Simulation summary

We ran r²SCAN on Th2GeAs (space group No. 166) and found that its magnetic moment is 0.00 μB/formula unit.